formula; symmetry; case; theory; remark; energy of cleavage [J/m²]
SnCl₂; C2/m; sheet, 1 layer; r2SCAN+rVV10; -; 0.33
Hf₂Zr₃Se₇Te₃; Cm; sheet, 2 layers; rVV10; -; 0.41
W2S3Te; C2/m; sheet, 2 layers; PET-OMAD-S+D3(BJ) (machine-learned potential); -; 0.95
NaH₃O₂; Pbca; sheet, 1 layer; r2SCAN+D3(BJ); -; 0.41
SnPtO₄; C2/m; sheet, 3 layers; r2SCAN+D3(BJ); -; 0.52
WMoS₂Se₂; C2/m; sheet, 3 layers; HSE06+D3; -; 0.31
Cd₂SnBr₆; C2/m; sheet, 1 layer; rVV10; -; 0.24
Bi₂Te₃; R3m; sheet, 2 layers; HSE06+D3; -; 0.24
TiS₅; Cmcm; sheet, 2 layers; HSE06+D3(BJ); -; 0.54
InSe2; C2/m; sheet, 2 layers; HSE06+D3; -; 0.25
Sb6Se2Te7; Cm; sheet, 2 layers; r2SCAN+D3(BJ); -; 0.32
Sc₂CF₂; R-3m; sheet, 1 layer; r2SCAN+D3(BJ); -; 0.33
SbTeBr; P3m1; sheet, 2 layers; rVV10; -; 0.44
SnGeSSe3; Cm; sheet, 1 layer; rVV10; -; 0.40
WMo₃Se₄Te₄; Cm; sheet, 3 layers; PET-OMat-S+D3(BJ) (machine-learned potential); -; 0.61
HfSeTe; Pm; sheet, 1 layer; r2SCAN+D3(BJ); -; 0.34
ScBi2SbTe6; Pm; sheet, 2 layers; rVV10; -; 0.42
YbOBr; P4/nmm; sheet, 1 layer; optB86b-vdW; -; 0.32
Ge₃Te₄; R-3m; sheet, 2 layers; r2SCAN+rVV10; doubtful; 0.44
As₂SSe₂; R-3m; sheet, 3 layers; r2SCAN+D3(BJ); -; 0.35
CoC₄N₂H₈O₄; C2/m; sheet, 2 layers; MACE-MPA-0+D3(BJ) (machine-learned potential); -; 0.47
In₃Ga₃S₂Te₄; Cm; sheet, 1 layer; r2SCAN+D3(BJ); -; 0.24
Bi₂SSeI₂; Pm; sheet, 2 layers; rVV10; -; 0.29
SrGe₂I₆; C2/m; sheet, 2 layers; r2SCAN+rVV10; -; 0.18